Simulation summary

C5H9N3O2 in No. 14
functional: HSE06
theoretical smallest valence-to-conduction band separation at the same k-point: 5.69 eV
theoretical fundamental gap including spin–orbit effects: 5.65 eV

RuFeNiMgO6 in No. 146
functional: HSE06
theoretical smallest valence-to-conduction band separation at the same k-point: 2.62 eV
density: 5.47 g/cm^3
signed distance to the hull of all other phases (positive above): 18 meV atom⁻¹

C12H6Br4 in No. 15
functional: HSE06
theoretical smallest valence-to-conduction band separation at the same k-point: 3.98 eV
theoretical fundamental gap including spin–orbit effects: 3.98 eV

Pb2Y2O7 in Fd-3m
functional: HSE06
theoretical smallest valence-to-conduction band separation at the same k-point: 2.32 eV

TlCuSeO5H in No. 11
functional: r2SCAN+U
theoretical smallest valence-to-conduction band separation at the same k-point: 2.52 eV
theoretical fundamental gap including spin–orbit effects: 2.31 eV

IrNiAcO6 in No. 149
functional: HSE06
theoretical smallest valence-to-conduction band separation at the same k-point: 1.71 eV

NbSnScO6 in No. 102
functional: HSE06
theoretical smallest valence-to-conduction band separation at the same k-point: 3.75 eV
theoretical fundamental gap including spin–orbit effects: 3.75 eV
theoretical min. direct gap (incl. SOC): 3.75 eV

cubic GeTe in Fm-3m
functional: PBE0
theoretical smallest valence-to-conduction band separation at the same k-point: 0.90 eV

TiNa2Cl6 in No. 148
functional: HSE06
theoretical smallest valence-to-conduction band separation at the same k-point: 3.47 eV
theoretical fundamental gap including spin–orbit effects: 3.45 eV

UTlK2S4 in No. 10
functional: HSE06
theoretical smallest valence-to-conduction band separation at the same k-point: 1.66 eV

KNpO5C in No. 194
functional: HSE06
theoretical smallest valence-to-conduction band separation at the same k-point: 4.08 eV

AgSO4 in No. 62
functional: HSE06
theoretical smallest valence-to-conduction band separation at the same k-point: 1.81 eV

beta-Al2Te3 in P21/c
functional: HSE06
theoretical smallest valence-to-conduction band separation at the same k-point: 2.54 eV
expt.: Al2Te3 (wurtzite, P63mc): optical gap = 2.2 eV (300 K)

NbPbRbO4 in No. 11
functional: HSE06
theoretical smallest valence-to-conduction band separation at the same k-point: 4.68 eV
theoretical fundamental gap including spin–orbit effects: 4.49 eV
theoretical min. direct gap (incl. SOC): 4.55 eV

HgAg2SiSeS3 in No. 8
functional: HSE06
theoretical smallest valence-to-conduction band separation at the same k-point: 1.52 eV
theoretical fundamental gap including spin–orbit effects: 1.33 eV
theoretical min. direct gap (incl. SOC): 1.51 eV

NiPbSr3O6 in No. 167
functional: HSE06
theoretical smallest valence-to-conduction band separation at the same k-point: 4.03 eV
theoretical fundamental gap including spin–orbit effects: 3.76 eV